r2SCAN meta-GGA gives Ca2Mg3Rh2 (space group C2/m) a permittivity at 633 nm (ε1) of -6.9 and a permittivity at 633 nm (ε2) of 12. r2SCAN meta-GGA predicts that La2Pt2Ge (space group Immm) has a shear modulus of 30.8 GPa, a Young's modulus of 84.3 GPa, a Poisson ratio of 0.37, a density of 10.8 g/cm³, a hydrostatic bulk modulus of 105 GPa and a universal anisotropy index of 0.43. r2SCAN meta-GGA predicts that MgCu2SnS4 (space group P-42m) has a median energy of the optical transitions of 4.545 eV. r2SCAN meta-GGA gives skutterudite IrP3 (space group Im-3) a bulk modulus of 183 GPa. r2SCAN+rVV10 predicts that the Ni_C defect in CuBC4N4 (space group P-43m) (1 out of 16) has a calculated widest gap near the Fermi level of 1.179 eV and a calculated gap between filled and empty levels of 1.179 eV. PET-OMat-S (machine-learned potential) predicts that ordered GaSb0.25As0.75 (space group P6_3mc) has a shear modulus (Hill average) of 33.83 GPa, a Young's modulus (Hill average) of 83.20 GPa, an elastic constant C11 of 100.4 GPa, an elastic constant C12 of 33.81 GPa, an elastic constant C13 of 18.92 GPa and an elastic constant C33 of 117.7 GPa. r2SCAN+rVV10 gives ordered CaTe0.5Se0.5 (space group R-3m) a calculated band gap of 1.88 eV. r2SCAN meta-GGA gives Ba3Cu2 (space group P4/mbm) a states at the Fermi level per eV per atom of its element (Ba 5d) of 0.68 and a states at the Fermi level per eV per atom of its element (Cu 3d) of 0.033. r2SCAN meta-GGA predicts that BaTm2ZnO5 (space group Pnma) has a bulk modulus of 148 GPa. r2SCAN meta-GGA predicts that La2Nb2Ge2N (space group I4/mmm) has a field gradient Vzz (Nb) of -15.1 ×10²¹ V/m², a field gradient's asymmetry (Nb) of 0.60, a quadrupole coupling size (Nb) of 117 MHz, a highest NQR line (Nb) of 18.9 MHz, a field gradient Vzz (N) of 4.04 ×10²¹ V/m² and a field gradient's asymmetry (N) of 0.00. optB86b-vdW gives half-Heusler ErPdBi an elastic constant C33 of 138 GPa, an elastic constant C44 of 41.8 GPa and an elastic constant C66 of 41.8 GPa. r2SCAN meta-GGA predicts that 91.9HfO2–8.1Al2O3 glass (mol%) (remark: a learned potential made the glass) has a static dielectric constant of 16.822. r2SCAN shifted to the HSE06 gap predicts that Sn2(SO4)3 (space group P-1) has an onset of direct absorption at 1 per μm of 4.88 eV, a calculated onset above band gap of 0.22 eV, a direct absorption at 589 nm of 0.00 per μm and an efficiency of an ideal solar cell 0.5 μm thick by direct absorption of 0.0 %. r2SCAN meta-GGA gives InSn4 (space group Immm) a unscreened plasma energy of free electrons of 9.58 eV, a least unscreened plasma energy over polarisations of 8.61 eV, a lowest plasmon of 12.78 eV, a plasmonic quality −ε1/ε2 at 633 nm of 1.2, a sunlight absorbed by an opaque piece of 13 % and a daylight through a 10 nm film of 10 %. r2SCAN+U gives ZnNiHfO4 (space group Imma) a mean spins with what they induce (Ni) of 2 μB. PET-OMat-S (machine-learned potential) predicts that ScAl2B6 (space group P6/mmm) has a shear modulus (Hill average) of 142.0 GPa, a Young's modulus (Hill average) of 346.7 GPa, an elastic constant C11 of 566.3 GPa, an elastic constant C12 of 110.5 GPa, an elastic constant C13 of 34.20 GPa and an elastic constant C33 of 411.9 GPa.